Within hybrid DFT (HSE06), a random alloy of Ca0.125Sr0.875SnO3 (Pnma) is found to have a calculated band gap of 3.60 eV.